DFT results

formula & symmetry & theory & bulk elastic modulus [GPa] & experiment \\
\hline
AlPt4Mn3 & I4/mmm & DFT-r2SCAN & 185 & - \\
AgCu2Sc3 & P4/mmm & DFT-r2SCAN & 93 & - \\
SnAl2Mg5 & I4/mcm & DFT-r2SCAN & 45 & - \\
BiSn2Au6Sb3 & Amm2 & MACE-MPA-0 (machine-learned potential) & 66 & - \\
Zr3AsP2 & P63/mmc & DFT-r2SCAN & 137 & - \\
ZnMgSiO4 & Cm & SevenNet-0+D3(BJ) (machine-learned potential) & 107 & - \\
alpha-Li3BN2 & - & DFT-r2SCAN & 75 & - \\
V2O5H2 & C2/m & r2SCAN+U+rVV10 & 87 & - \\
Co3Fe4Sc & P4/mmm & DFT-r2SCAN & 156 & - \\
PtP2O6 & Pmna & DFT-r2SCAN & 38 & - \\
Co2Ag2F7 & I41/amd & r2SCAN+U & 94 & - \\
rutile CoF2 & - & DFT-PBE & 102 & bulk modulus = 102 GPa \\
Ga11O15N & P1 & DFT-r2SCAN & 198 & - \\
Pt2Sr3Ba & C2/m & r2SCAN+rVV10 & 20 & - \\
NaV2O4 & C2/c & r2SCAN+U & 83 & - \\
MoPt7 & I4/mmm & DFT-r2SCAN & 272 & - \\
SrMo3B4O12 & P1 & r2SCAN+U & 161 & - \\
Cr3Co2N & P4132 & DFT-r2SCAN & 176 & - \\
BeCsSbSe3 & Cmc21 & r2SCAN+rVV10 & 25 & - \\
Ba3SbP & Cmmm & r2SCAN+rVV10 & 29 & - \\
Pd2YCaSi4 & Amm2 & DFT-r2SCAN & 109 & - \\
LiNbO3-type ZnTiO3 & R3c & r2SCAN+U & 198 & - \\
Cr5Si3 & I4/mcm & DFT-r2SCAN & 139 & - \\
Y8CN3 & R-3m & r2SCAN+rVV10 & 78 & - \\
Sc2ZrWRu4 & R-3m & DFT-r2SCAN & 204 & - \\
AlMgY2 & P4/mmm & DFT-r2SCAN & 56 & - \\
Rh3La2Si5 & Ibam & r2SCAN+rVV10 & 149 & - \\
CdHgSe2 & P3m1 & r2SCAN+rVV10 & 53 & - \\
Y3Ga3Cr2O12 & Ia-3d & r2SCAN+U & 177 & - \\
In2ZnPd9 & P4/mmm & DFT-r2SCAN & 164 & - \\
Zr2CrO6 & P-1 & r2SCAN+U+rVV10 & 244 & - \\
low-temperature phase MnBi & P63/mmc & DFT-r2SCAN & 50 & - \\